Simulation summary

Ti$_{15}$MoN$_{17}$Br$_{15}$ (P4mm), wavelength: 850, thickness: 1500, diameter: 30, bias: 3, gap: HSE06, bands: hse06 / a photodiode's simulation (drift-diffusion, with HSE06's gap and carriers and r²SCAN's spectrum) / QE at 850 nm 100 % / saturation photocurrent density 1989.1 A/cm²